- greenockite (cadmium sulfide): r²SCAN+SOC cell volume 101.5 Å³, number of atoms in the cell 4
- MgCu2-type Al2Sr (space group #227): revTPSS cell volume 556.7 Å³, number of formula units Z 8, volume per atom 23.19 Å³
- InAuSb (space group F-43m): WC cell volume 297.5 Å³, number of formula units Z 4
- Al4NAs3 (space group #25): GFN1-xTB (tight binding) cell volume 149.1 Å³, number of formula units Z 1, volume per atom 18.64 Å³
- zinc blende ZnTe: bond-order (force field) cell volume 219.1 Å³, number of atoms in the cell 8, volume per atom 27.39 Å³
- Cu2Ni4Mg2B (space group #139): r²SCAN cell volume (Z = 2) 207.9 Å³
- Pd2Ge2TeSe (space group #4): r²SCAN cell volume 239.7 Å³, number of atoms in the cell 12
- BaPt4In (space group F-43m): PET-OMat-S (machine-learned potential) cell volume (Z = 4) 487.3 Å³